Simulation summary

| Formula | Symmetry | Functional | Remark | Result |
|---|---|---|---|---|
| hexagonal Ti-Co compound Ti$_3$Co$_{13}$ | P$\bar{6}$m2 | SOGGA | another spin order may be lower | net moment per formula unit 14.56 μB |
| TiMo6S8 | P1 | DFT-r2SCAN | - | magnetic moment 0.00 μB per formula unit |
| tetragonal La$_2$CeAs$_3$ (lanthanum cerium arsenide) | I4/mmm | DFT-r2SCAN | the magnetic order is undecided | total magnetic moment per formula unit 0.94 μB |
| LuHfCo4 | F-43m | DFT-r2SCAN | - | net magnetic moment 4.09 μB per formula unit |